Computed values

r²SCAN gives Ba<sub>7</sub>Sn(BO<sub>3</sub>)<sub>6</sub> (R-3) a highest phonon frequency of 1345 cm-1, a highest longitudinal phonon frequency at gamma of 1345 cm-1, a mean phonon frequency of 445 cm-1, a Debye temperature of the mean phonon frequency of 854 K, a widest phonon gap of 200 cm-1 and a zero point energy of 82.8 meV/atom. r²SCAN+rVV10 gives C<sub>10</sub>H<sub>16</sub>ClNO<sub>4</sub> (P2<sub>1</sub>/m) an electrons per atom (filled shells, N 2p) of 3.9, a band centre from the valence band top (filled shells, N 2p) of -7.86 eV, an electrons per atom (filled shells, Cl 3p) of 1.4 and a band centre from the valence band top (filled shells, Cl 3p) of -7.78 eV. HSE06 with spin–orbit coupling gives conduction-band electrons in Y<sub>2</sub>GeO<sub>4</sub>(CO<sub>3</sub>) (P-1) a Seebeck coefficient at 300 K (doping 1e+18 per cm³) of -430 μV/K, a Seebeck coefficient at 300 K (doping 1e+19 per cm³) of -237 μV/K, a Seebeck coefficient at 300 K (doping 1e+20 per cm³) of -84 μV/K and a Seebeck coefficient at 300 K (doping 1e+21 per cm³) of -34 μV/K. r²SCAN+rVV10 predicts that amorphous Zr58Al42 oxide (remark: a learned potential made the glass; this method failed its lab check; its conductivities tend to be low) has a Allen-Feldman thermal conductivity at 300 K of 1.05 W/(m K) and a thermal diffusivity at 300 K of 0.425 mm²/s. r²SCAN+rVV10 gives Fm-3m Pt(100) on Fd-3m Ti2C(100) a work of separation of 4.81 J/m², a shortest distance across of 2.10 Å and a contact potential of 1.99 eV. GFN1-xTB (tight binding) predicts that Al<sub>4</sub>P<sub>2</sub>AsSb (Pmm2) has a bulk modulus of 70 GPa. HSE gives a random solid solution of BN<sub>0.929</sub>As<sub>0.071</sub> (P6<sub>3</sub>/mmc) (remark: The cell didn't keep the structure that is given, since its atoms moved up to 2.0 Å from their sites and it was strained by 18%, so its values are those of a distorted form) a computed band gap of 4.09 eV. r²SCAN+rVV10 gives amorphous (SiO<sub>2</sub>)<sub>0.667</sub>(K<sub>2</sub>O)<sub>0.2</sub>(P<sub>2</sub>O<sub>5</sub>)<sub>0.1</sub>(Na<sub>2</sub>O)<sub>0.033</sub> (remark: a learned potential made the glass) a harmonic heat capacity (100 K) of 0.339 J/(g K), a harmonic heat capacity (150 K) of 0.473 J/(g K), a harmonic heat capacity (200 K) of 0.579 J/(g K), a harmonic heat capacity (250 K) of 0.666 J/(g K), a harmonic heat capacity (300 K) of 0.737 J/(g K) and a harmonic heat capacity (400 K) of 0.846 J/(g K). PBEsol+DMFT at 600 K with a fixed double counting, paramagnetic predicts that La<sub>4</sub>CoFeTi<sub>2</sub>Ge<sub>2</sub>N<sub>6</sub> (P-4m2) (double counting: fixed, bands: pbesol, kelvin: 600) has a paramagnet's gap by DMFT of 0.0 eV, a mass enhancement by DMFT of 1.50, an electronic heat capacity coefficient γ by DMFT, per formula unit of 12.9 mJ/(mol K²), a paramagnet's largest lasting local moment along one axis by DMFT of 0.62 μB and a largest instantaneous local moment along one axis by DMFT of 1.85 μB. r²SCAN gives TaAsO4 (Pc) an electrons per atom (filled shells, Ta 5d) of 2.3, a band centre from the valence band top (filled shells, Ta 5d) of -4.64 eV, an electrons per atom (filled shells, As 4s) of 1.4, a band centre from the valence band top (filled shells, As 4s) of -6.75 eV, an electrons per atom (filled shells, As 4p) of 1.6 and a band centre from the valence band top (filled shells, As 4p) of -4.42 eV. r²SCAN gives K<sub>4</sub>Fe<sub>2</sub>O<sub>5</sub> (P2<sub>1</sub>/c) a Neel temperature of 348 K, a mean field temperature of 1020 K and a Curie Weiss temperature of -1010 K. r²SCAN+rVV10 with HSE06 band edges gives the indium vacancy (V<sub>In</sub>) in Ba<sub>4</sub>In<sub>2</sub>Te<sub>2</sub>Se<sub>5</sub> (P4/mbm) (in the growth that favours it most) a formation energy with Fermi level in mid gap of 1.27 eV.